First-principles data

Q: What does HSE06 with spin-orbit coupling give for La₂PdPtBi₂ (P4̄m2)?
A: The SOC-induced band gap narrowing (HSE06) is 0.27 eV.